{"formula": "Al3PtCo2", "sg": "P4/mmm, #123", "xc": "MACE-MPA-0 (machine-learned potential)", "remark": "doubtful: it relaxed to a cell whose proportions differ from the given one's by over 8%", "lowest zone-center optical phonon frequency (negative if imaginary) [cm⁻¹]": 88.13}
{"formula": "(ZrO2)0.389(TiO2)0.292(HfO2)0.238(Y2O3)0.081 glass", "xc": "r2SCAN+rVV10", "remark": "a learned potential made the glass; this method failed its lab check; its conductivities tend to be low", "Allen–Feldman thermal conductivity κ_AF at T = 100 K [W/(m·K)]": 0.442, "Allen–Feldman thermal conductivity κ_AF at T = 150 K [W/(m·K)]": 0.635, "Allen–Feldman thermal conductivity κ_AF at T = 200 K [W/(m·K)]": 0.776, "Allen–Feldman thermal conductivity κ_AF at T = 250 K [W/(m·K)]": 0.877, "Allen–Feldman thermal conductivity κ_AF at T = 400 K [W/(m·K)]": 1.04, "Allen–Feldman thermal conductivity κ_AF at T = 500 K [W/(m·K)]": 1.09}
{"formula": "In2AgBa2", "sg": "C2/m, #12", "case": "(010) surface plane, 7.8 Å film", "xc": "HISS", "remark": "doubtful: it includes the strain energy of another functional's geometry", "γ_surf [J/m2]": 0.5}
{"formula": "NaSrVO4", "sg": "Cmcm", "xc": "DFT (r2SCAN)", "modulus of elasticity in shear [GPa]": 24, "Young's modulus [GPa]": 63}
{"formula": "c-Zr3N4", "sg": "I-43d", "case": "+0.5% biaxial strain in the (110) plane", "xc": "hybrid DFT (HSE06)", "calculated bandgap energy [eV]": 1.5, "measured": "unstrained Zr3N4 (cubic Th3P4 type, I-43d): band gap = 1.6 eV (direct; spectroscopy combined with theory, soft X-ray spectroscopy)"}
{"formula": "VAlO4", "sg": "P-1, #2", "case": "O_i center", "xc": "hybrid DFT (HSE06)", "transition level (0/2−) above E_v [eV]": 2.80, "transition level (0/2−) below E_c [eV]": 1.91}
{"formula": "C7H6K3N3O4PbS3", "sg": "P21/m", "xc": "hybrid DFT (HSE06)", "calculated smallest direct gap [eV]": 4.74, "calculated band gap including spin-orbit coupling [eV]": 4.25, "calculated lowest direct bandgap including spin-orbit interaction [eV]": 4.27}
{"formula": "Co8W3Ti", "sg": "P-4m2, #115", "xc": "SevenNet-l3i5 (machine-learned potential)", "lowest zone-center optical phonon frequency (negative if imaginary) [cm⁻¹]": -30.64}
{"formula": "Al7BN8", "sg": "Cm, #8", "xc": "DFT (r2SCAN)", "E_form [eV per atom]": -1.5}
{"formula": "BaRh4Sb2O12", "sg": "I4/m", "xc": "DFT (r2SCAN)", "remark": "elastically unstable", "density ρ [g/cm³]": 6.78}
{"formula": "ReK2N3", "sg": "Cmcm, #63", "xc": "hybrid DFT (HSE06)", "calculated bandgap energy [eV]": 1.4}
{"formula": "MgTlCsBr4", "sg": "P21/m, #11", "xc": "r2SCAN+rVV10", "effective mass of electrons [m₀]": 0.80}
{"formula": "Ca3Y2Mg4", "sg": "P-3m1", "xc": "DFT (r2SCAN)", "modulus of elasticity in shear [GPa]": 18.1, "Young's modulus [GPa]": 45.6, "Poisson's coefficient ν": 0.26, "density ρ [g/cm³]": 2.38, "bulk modulus B [GPa]": 31.7, "universal anisotropy": 2.4}
{"formula": "CdZnI4", "sg": "P2221, #17", "xc": "r2SCAN+D3(BJ)-ATM", "⟨ε_∞⟩": 3.919, "directionally averaged long-wavelength refractive index": 1.980}
{"formula": "PuRbCs2O5", "sg": "Immm, #71", "xc": "DFT (r2SCAN)", "energy above hull (E_hull) [meV atom⁻¹]": 0.0, "cohesive energy [eV per atom]": 4.42, "density ρ [g/cm³]": 5.85, "formation enthalpy with spin-orbit coupling [eV per atom]": -2.307}
{"formula": "Fe5VTi2B2", "sg": "P4/mbm, #127", "xc": "DFT (r2SCAN)", "titanium 3d density of states at the Fermi energy per eV per titanium atom": 0.17, "vanadium 3d density of states at the Fermi energy per eV per vanadium atom": 0.17, "iron 3d density of states at the Fermi energy per eV per iron atom": 0.60, "boron 2p density of states at the Fermi energy per eV per boron atom": 0.063}
{"formula": "GaAu2Mg4", "sg": "R-3m, #166", "xc": "DFT (r2SCAN)", "bare conduction-electron plasma energy E_p [eV]": 6.35, "smallest principal Drude plasma energy ħω_p [eV]": 5.60, "lowest bulk plasmon energy [eV]": 11.02, "plasmonic figure of merit −ε′/ε″ at 633 nm": 1.2, "solar absorptivity of the opaque material [%]": 21, "VLT (10 nm film) [%]": 20}
{"formula": "Co5Sc6", "sg": "Immm, #71", "xc": "DFT (r2SCAN)", "normalized volume derivative of the magnetic moment, (V/M)(dM/dV)": 2.06, "bulk modulus B [GPa]": 87.6}
{"formula": "Fe2Se3S", "sg": "Pm", "xc": "r2SCAN+rVV10", "density ρ [g/cm³]": 6.78, "decomposition energy ΔE_d (compound minus competing phases) [meV atom⁻¹]": 22, "cohesive energy [eV per atom]": 3.88}
{"formula": "Zr2Rh3Al", "sg": "P63/mmc", "xc": "DFT (r2SCAN)", "real part of the dielectric constant at a wavelength of 633 nm": -7.2, "imaginary dielectric function ε_2(633 nm)": 32}
{"formula": "C8H8O4F2", "sg": "P-1", "xc": "r2SCAN+rVV10", "energy above hull (E_hull) [meV atom⁻¹]": 305, "cohesive energy [eV per atom]": 4.81, "density ρ [g/cm³]": 1.74}
{"formula": "Fe5IrPt2", "sg": "I4/mmm", "xc": "DFT (r2SCAN)", "plasma frequency [eV]": 5.50, "v_F,rms [×10⁵ m/s]": 4.57, "resistivity–mean free path product (ρλ) [×10⁻¹⁶ Ω m²]": 10.6, "lowest Drude plasma frequency [eV]": 5.23, "ħω_p (max) [eV]": 6.01, "best-axis ρλ [×10⁻¹⁶ Ω m²]": 9.96}
{"formula": "Bi2Pb2La", "sg": "Cmcm, #63", "case": "(010) surface plane", "xc": "r2SCAN+rVV10", "γ_surf [J/m2]": 0.5}
{"formula": "AlCuSrTe3", "sg": "P21/m, #11", "xc": "hybrid DFT (HSE06)", "calculated smallest direct gap [eV]": 0.98, "calculated band gap including spin-orbit coupling [eV]": 0.82, "calculated lowest direct bandgap including spin-orbit interaction [eV]": 0.92}